1. MnP-type zirconium monotelluride, T/K = 300: r2SCAN median mean free path Λ of thermal energy carriers 29 nm, median group velocity of heat-carrying phonons 2.3 km s⁻¹, median τph (heat carriers) 11 ps
2. Rb4ThO4 [C2/m], T/K = 300: r2SCAN median mean free path Λ of thermal energy carriers 20 nm, median group velocity of heat-carrying phonons 1.8 km s⁻¹, median τph (heat carriers) 11 ps
3. Sr2MnHfSe5 [Cmc21], T/K = 600: r²SCAN+rVV10 median mean free path Λ of thermal energy carriers 6.5 nm, median group velocity of heat-carrying phonons 1.7 km s⁻¹, median τph (heat carriers) 3.6 ps
4. ZnP2S6 [C2/c], at 300 K: r2SCAN median mean free path Λ of thermal energy carriers 49 nm, median group velocity of heat-carrying phonons 2.5 km s⁻¹, median τph (heat carriers) 18 ps
5. TiAuAl [F-43m], T/K = 600: r2SCAN median mean free path Λ of thermal energy carriers 65 nm, median group velocity of heat-carrying phonons 2.5 km s⁻¹, median τph (heat carriers) 25 ps
6. NdS2 [P21/c], at 600 K: r2SCAN median mean free path Λ of thermal energy carriers 9.7 nm, median group velocity of heat-carrying phonons 2.5 km s⁻¹, median τph (heat carriers) 3.8 ps
7. MnCrF5 [C2/c], T/K = 300: r²SCAN+U median mean free path Λ of thermal energy carriers 1.6 nm, median group velocity of heat-carrying phonons 2.8 km s⁻¹, median τph (heat carriers) 0.58 ps
8. Gd2WO6 [P2/c], T/K = 300: r2SCAN median mean free path Λ of thermal energy carriers 42 nm, median group velocity of heat-carrying phonons 2.6 km s⁻¹, median τph (heat carriers) 14 ps
9. AgCrTe2 [R3m], T/K = 300: r²SCAN+rVV10 median mean free path Λ of thermal energy carriers 81 nm, median group velocity of heat-carrying phonons 1.6 km s⁻¹, median τph (heat carriers) 50 ps
10. KNdTe4 [P4/nbm], T/K = 300: r²SCAN+rVV10 median mean free path Λ of thermal energy carriers 18 nm, median group velocity of heat-carrying phonons 1.7 km s⁻¹, median τph (heat carriers) 10 ps
11. LiCaVO4 [Cmcm], at 300 K: r2SCAN median mean free path Λ of thermal energy carriers 21 nm, median group velocity of heat-carrying phonons 3.3 km s⁻¹, median τph (heat carriers) 5.6 ps
12. Ca2CoWO6 [P21/c], T/K = 300: r²SCAN+U median mean free path Λ of thermal energy carriers 29 nm, median group velocity of heat-carrying phonons 3.1 km s⁻¹, median τph (heat carriers) 7.7 ps